DFT results

Within DFT-PBEsol, ordered In0.5Al0.5Se [C2/c] is found to have a shear modulus (VRH average) of 13.36 GPa, a Young's modulus E in the Hill approximation of 33.08 GPa, a polycrystalline Poisson's ratio ν (Hill average) of 0.238, a longitudinal acoustic velocity (polycrystalline average) of 2.802 km/s, a polycrystalline transverse sound velocity of 1.642 km/s and a Debye temperature derived from elastic moduli of 185.1 K.
ZrCu2Ni2Ga [Imm2] was studied in PET-OMat-S (machine-learned potential), where its shear modulus (VRH average) equals 54.92 GPa, its Young's modulus E in the Hill approximation equals 146.5 GPa, its highest Gamma-point phonon wavenumber of the calculated cell equals 359.7 cm^-1, its polycrystalline Poisson's ratio ν (Hill average) equals 0.334, its longitudinal acoustic velocity (polycrystalline average) equals 5.149 km/s and its polycrystalline transverse sound velocity equals 2.572 km/s.